{"formula": "orthorhombic chromium antimonate (CrSbO4)", "sg": "Cmmm", "xc": "SCAN", "largest atomic spin magnetic moment [Bohr magnetons]": 2.823}
{"formula": "Cs3Rb3NiF8", "sg": "R-3m", "xc": "r2SCAN+U", "atomic volume [Å3/atom]": 23.7}